{"compound": "Zn3CdSSeTe2", "space_group": "Cm, #8", "method": "DFT-PBEsol", "cell volume [Å³]": 408.5, "number of formula units Z": 2}